| formula | symmetry | functional | result |
|---|---|---|---|
| NaSb3O4Cl2 | Amm2 | r²SCAN+rVV10 | volume of the conventional unit cell 333.4 Å³; number of atoms in the cell 20 |
| ThNi | Pnma | PBE | volume of the conventional unit cell (8 atoms) 172.7 Å³; volume per atom 21.59 Å³ |
| NbCo2Pt | P4/mmm | PBEsol | volume of the conventional unit cell (Z = 1) 51.39 Å³ |
| W4N3 | I4/mmm | PET-OMat-S (machine-learned potential) | volume of the conventional unit cell 156.7 Å³; number of atoms in the cell 14 |
| ordered Cs0.5Rb0.5CdP | P-3m1 | r2SCAN | volume of the conventional unit cell 188.6 Å³; number of atoms in the cell 6 |
| HfTaC2 | R-3m | SevenNet-l3i5 (machine-learned potential) | volume of the conventional unit cell (hexagonal axes) 142.0 Å³; number of atoms in the cell 12 |
| Pd5TlGe | P4/mmm | r2SCAN | volume of the conventional unit cell 115.1 Å³; number of formula units Z 1 |
| CuS2 | Pnnm | PBEsol | volume of the conventional unit cell 94.59 Å³; number of formula units Z 2; volume per atom 15.77 Å³ |